compound	symmetry	functional	modulus of elasticity in shear [GPa]	tensile modulus [GPa]	Poisson's ratio (μ)	mass per unit volume [g/cc]	bulk modulus B [GPa]	universal anisotropy index A^U
ordered LaIn₀.₂₅Al₀.₇₅	R-3m	r²SCAN	28.8	72.9	0.26	5.46	51.5	2.4